Computed values

Within r2SCAN, Mo2Cr21C6 (Fm-3m) is found to have a mass per unit volume of 7.33 g/cc.